DFT results

1. MgHgTe2 (Pmn21): PET-OMAD-S (machine-learned potential) conventional cell volume 271.6 Å³, number of formula units Z 2
2. trigonal germanium(IV) nitride (P31c): PBEsol conventional cell volume 348.9 Å³, number of formula units Z 4
3. monoclinic Zn2AlTaN4 (Pc): HSE06 conventional cell volume (16 atoms) 192.8 Å³
4. tetragonal KNa2AgO2 (I4mm): PBE conventional cell volume (Z = 2) 230.3 Å³, volume per atom 19.20 Å³
5. cubic LiCo2Si (Fm-3m): LDA conventional cell volume (16 atoms) 154.7 Å³
6. orthorhombic Sr2CdP2 (Ibam): PET-OMat-S (machine-learned potential) conventional cell volume (20 atoms) 553.6 Å³, volume per atom 27.68 Å³
7. orthorhombic MgGeO2I2 (Pmm2): PBE+D3(BJ) conventional cell volume (Z = 1) 124.4 Å³, volume per atom 20.74 Å³
8. LuIr2Al3 (P6/mmm): PBEsol conventional cell volume (6 atoms) 99.02 Å³
9. L12 Mn3Ge (Pm-3m): SCAN+rVV10 conventional cell volume 51.85 Å³, number of atoms in the cell 4
10. ferroelectric orthorhombic zirconium oxide: r2SCAN conventional cell volume 136.7 Å³, number of formula units Z 4
11. trigonal In3P2As (P3m1): PET-OMAD-S (machine-learned potential) conventional cell volume 158.0 Å³, number of atoms in the cell 6
12. HZO (P21): r2SCAN conventional cell volume (12 atoms) 135.1 Å³
13. Ca2Ge7O16 (P-4b2): r2SCANh conventional cell volume (Z = 2) 597.0 Å³
14. monoclinic Ca2FeNi3O8 (Pc): PBE+U conventional cell volume (28 atoms) 331.0 Å³, volume per atom 11.82 Å³
15. hexagonal Hf3CoNi2Al3 (P-62m): r2SCAN conventional cell volume (9 atoms) 138.3 Å³
16. orthorhombic CuTiO2 (Pmm2): r2SCAN+U conventional cell volume (Z = 8) 378.9 Å³
17. monoclinic GaTaS2Se2 (Pm): r2SCAN+D3(BJ) conventional cell volume 136.2 Å³, number of atoms in the cell 6
18. TaNbCN (Pm): r2SCAN conventional cell volume 108.9 Å³, number of formula units Z 2
19. Cr3Cu (Pm-3n): PBEsol conventional cell volume (8 atoms) 89.54 Å³
20. orthorhombic LaYCu2 (Amm2): r2SCAN conventional cell volume 186.2 Å³, number of formula units Z 2
21. rhombohedral In2SnBr6 (R3): r2SCAN+rVV10 conventional cell volume (hexagonal axes) 875.3 Å³, number of atoms in the cell 27
22. orthorhombic Hf2Ag3B3 (Cmcm): r2SCAN conventional cell volume (Z = 20) 2150 Å³
23. In2TeSe (P-6m2): r2SCAN conventional cell volume 271.8 Å³, number of formula units Z 2
24. rhombohedral AgScSeS (R3m): r2SCAN+rVV10 conventional cell volume (hexagonal axes) 244.2 Å³, number of atoms in the cell 12